DFT results

4H-Si (space group P63/mmc) | SCAN | unit-cell volume 159.9 Å³ | number of atoms in the cell 8
La2FeC (space group No. 71) | r²SCAN+rVV10 | unit-cell volume 203.3 Å³ | number of atoms in the cell 8
Ni3Mn3Te2O16 (space group Cm) | r²SCAN+U | unit-cell volume (Z = 2) 522.2 Å³
Hf3Mo2C2N3 (space group R3m) | MACE-MPA-0 (machine-learned potential) | unit-cell volume (hexagonal axes) 338.9 Å³ | number of formula units Z 3 | volume per atom 11.30 Å³
Ag2Ga2S3Te (space group C2) | r2SCAN | unit-cell volume (16 atoms) 376.7 Å³ | volume per atom 23.54 Å³
Rb6Au2O (space group No. 14) | r2SCAN | unit-cell volume (Z = 2) 769.9 Å³
NH4GdP4O12 (space group C2/c) | r2SCAN | unit-cell volume 966.2 Å³ | number of formula units Z 4
LiCuGeS3 (space group Cmc21) | r2SCAN | unit-cell volume (24 atoms) 462.5 Å³ | volume per atom 19.27 Å³
CsCl-type RhAl | PET-MAD-S 1.6 (machine-learned potential) | unit-cell volume (Z = 1) 26.48 Å³
Cs4Hg3Zn3Ge2Se12 (space group C2) | r2SCAN | unit-cell volume (96 atoms) 3014 Å³
GaAl3Sb4 (space group Pmn21) | HSE06+D3 | unit-cell volume (16 atoms) 448.3 Å³
Na4KI5 (space group R-3m) | r2SCAN | unit-cell volume (hexagonal axes) 1068 Å³ | number of formula units Z 3